When amorphous (SiO$_2$)$_{0.726}$(Al$_2$O$_3$)$_{0.274}$ is calculated with r2SCAN+rVV10 (remark: a learned potential made the glass), the Cahill–Pohl κ$_{min}$ at room temperature is 1.1 W/mK, the glass-limit thermal conductivity from Cahill's formula for T ≫ Θ$_D$ is 1.4 W/mK, the longitudinal elastic wave speed is 6.37 km/s and the S-wave velocity is 3.68 km/s.

When amorphous (HfO$_2$)$_{0.444}$(SiO$_2$)$_{0.321}$(Nb$_2$O$_5$)$_{0.142}$(Y$_2$O$_3$)$_{0.093}$ is calculated with r2SCAN+rVV10 (remark: a learned potential made the glass), the Cahill–Pohl κ$_{min}$ at room temperature is 0.90 W/mK, the glass-limit thermal conductivity from Cahill's formula for T ≫ Θ$_D$ is 0.99 W/mK, the longitudinal elastic wave speed is 4.75 km/s and the S-wave velocity is 2.54 km/s.

When amorphous (ZnO)$_{0.824}$(In$_2$O$_3$)$_{0.176}$ is calculated with r2SCAN+rVV10 (remark: a learned potential made the glass), the Cahill–Pohl κ$_{min}$ at room temperature is 0.90 W/mK, the glass-limit thermal conductivity from Cahill's formula for T ≫ Θ$_D$ is 1.0 W/mK, the longitudinal elastic wave speed is 4.94 km/s and the S-wave velocity is 2.40 km/s.

When amorphous Al71Nb29 oxide is calculated with r2SCAN+rVV10 (remark: a learned potential made the glass), the Cahill–Pohl κ$_{min}$ at room temperature is 1.3 W/mK, the glass-limit thermal conductivity from Cahill's formula for T ≫ Θ$_D$ is 1.6 W/mK, the longitudinal elastic wave speed is 6.85 km/s and the S-wave velocity is 3.78 km/s.

We ran r2SCAN+rVV10 on amorphous (In$_2$O$_3$)$_{0.417}$(SiO$_2$)$_{0.379}$(Al$_2$O$_3$)$_{0.098}$(ZnO)$_{0.106}$ (remark: a learned potential made the glass) and found that its Cahill–Pohl κ$_{min}$ at room temperature is 0.95 W/mK, its glass-limit thermal conductivity from Cahill's formula for T ≫ Θ$_D$ is 1.1 W/mK, its longitudinal elastic wave speed is 5.23 km/s and its S-wave velocity is 2.67 km/s.

We ran r2SCAN+rVV10 on amorphous Ge$_{13}$Si$_{18}$Te$_{22}$Se$_{47}$ (at.%) (remark: a learned potential made the glass; its conductivities tend to be high) and found that its Cahill–Pohl κ$_{min}$ at room temperature is 0.26 W/mK, its glass-limit thermal conductivity from Cahill's formula for T ≫ Θ$_D$ is 0.26 W/mK, its longitudinal elastic wave speed is 2.24 km/s and its S-wave velocity is 1.22 km/s.

We ran r2SCAN+rVV10 on amorphous Ge$_{25}$As$_{14}$Se$_{61}$ (at.%) (remark: a learned potential made the glass; its conductivities tend to be high) and found that its Cahill–Pohl κ$_{min}$ at room temperature is 0.27 W/mK, its glass-limit thermal conductivity from Cahill's formula for T ≫ Θ$_D$ is 0.27 W/mK, its longitudinal elastic wave speed is 2.23 km/s and its S-wave velocity is 1.23 km/s.

We ran r2SCAN+rVV10 on amorphous (ZrO$_2$)$_{0.54}$(SiO$_2$)$_{0.35}$(HfO$_2$)$_{0.11}$ (remark: a learned potential made the glass) and found that its Cahill–Pohl κ$_{min}$ at room temperature is 1.0 W/mK, its glass-limit thermal conductivity from Cahill's formula for T ≫ Θ$_D$ is 1.2 W/mK, its longitudinal elastic wave speed is 5.55 km/s and its S-wave velocity is 2.94 km/s.

When amorphous C$_{93}$H$_7$ (2.508 g/cm3) is calculated with r2SCAN+rVV10 (remark: a learned potential made the glass), the Cahill–Pohl κ$_{min}$ at room temperature is 1.9 W/mK, the glass-limit thermal conductivity from Cahill's formula for T ≫ Θ$_D$ is 4.2 W/mK, the longitudinal elastic wave speed is 13.2 km/s and the S-wave velocity is 7.77 km/s.

When amorphous (HfO$_2$)$_{0.645}$(TiO$_2$)$_{0.262}$(Ta$_2$O$_5$)$_{0.093}$ is calculated with r2SCAN+rVV10 (remark: a learned potential made the glass), the Cahill–Pohl κ$_{min}$ at room temperature is 0.94 W/mK, the glass-limit thermal conductivity from Cahill's formula for T ≫ Θ$_D$ is 1.0 W/mK, the longitudinal elastic wave speed is 4.88 km/s and the S-wave velocity is 2.55 km/s.

We ran r2SCAN+rVV10 on amorphous Ge22As19Se31Te28 (remark: a learned potential made the glass; its conductivities tend to be high) and found that its Cahill–Pohl κ$_{min}$ at room temperature is 0.27 W/mK, its glass-limit thermal conductivity from Cahill's formula for T ≫ Θ$_D$ is 0.28 W/mK, its longitudinal elastic wave speed is 2.33 km/s and its S-wave velocity is 1.30 km/s.

We ran r2SCAN+rVV10 on amorphous (In$_2$O$_3$)$_{0.62}$(Al$_2$O$_3$)$_{0.38}$ (remark: a learned potential made the glass) and found that its Cahill–Pohl κ$_{min}$ at room temperature is 1.0 W/mK, its glass-limit thermal conductivity from Cahill's formula for T ≫ Θ$_D$ is 1.1 W/mK, its longitudinal elastic wave speed is 5.39 km/s and its S-wave velocity is 2.80 km/s.

When InZnAlOx glass (In:Zn:Al = 55:35:10) is calculated with r2SCAN+rVV10 (remark: a learned potential made the glass), the Cahill–Pohl κ$_{min}$ at room temperature is 0.90 W/mK, the glass-limit thermal conductivity from Cahill's formula for T ≫ Θ$_D$ is 1.0 W/mK, the longitudinal elastic wave speed is 4.94 km/s and the S-wave velocity is 2.46 km/s.

We ran r2SCAN+rVV10 on amorphous (ZnO)$_{0.75}$(SnO$_2$)$_{0.16}$(GeO$_2$)$_{0.09}$ (remark: a learned potential made the glass) and found that its Cahill–Pohl κ$_{min}$ at room temperature is 0.96 W/mK, its glass-limit thermal conductivity from Cahill's formula for T ≫ Θ$_D$ is 1.1 W/mK, its longitudinal elastic wave speed is 5.18 km/s and its S-wave velocity is 2.58 km/s.

When amorphous Si34Ti7Te59 oxide is calculated with r2SCAN+rVV10 (remark: a learned potential made the glass), the Cahill–Pohl κ$_{min}$ at room temperature is 0.70 W/mK, the glass-limit thermal conductivity from Cahill's formula for T ≫ Θ$_D$ is 0.74 W/mK, the longitudinal elastic wave speed is 3.72 km/s and the S-wave velocity is 2.18 km/s.

We ran r2SCAN+rVV10 on amorphous (Ga$_2$O$_3$)$_{0.204}$(GeO$_2$)$_{0.408}$(In$_2$O$_3$)$_{0.204}$(ZnO)$_{0.183}$ (remark: a learned potential made the glass) and found that its Cahill–Pohl κ$_{min}$ at room temperature is 0.92 W/mK, its glass-limit thermal conductivity from Cahill's formula for T ≫ Θ$_D$ is 1.0 W/mK, its longitudinal elastic wave speed is 4.87 km/s and its S-wave velocity is 2.58 km/s.